DFT results

rhombohedral As2GaIn3Sb2 (space group #160)
functional: GGA-PBE
unit-cell volume (hexagonal axes, 24 atoms): 754.4 Å³

monoclinic C10Hf3Ta4TiV2 (space group #6)
functional: GGA-PBEsol
unit-cell volume: 215.7 Å³
number of formula units Z: 1

orthorhombic MgPb2SSe2 (space group #44)
functional: vdW-DF
unit-cell volume (12 atoms): 331.9 Å³

tetragonal AgBaGa6 (space group #123)
functional: optB88-vdW
unit-cell volume: 173.8 Å³
number of atoms in the cell: 8

monoclinic SbSe4Y (space group #11)
functional: r2SCAN+rVV10
unit-cell volume: 315.7 Å³
number of atoms in the cell: 12

trigonal Co8Nb2TaTi (space group #156)
functional: MACE-MPA-0 (machine-learned potential)
unit-cell volume: 152.7 Å³
number of formula units Z: 1

zinc blende boron arsenide
functional: GFN1-xTB (tight binding)
unit-cell volume: 104.5 Å³
number of formula units Z: 4
volume per atom: 13.06 Å³

zinc-blende GaN (space group F-43m)
functional: GGA-PBE
unit-cell volume: 94.19 Å³
number of formula units Z: 4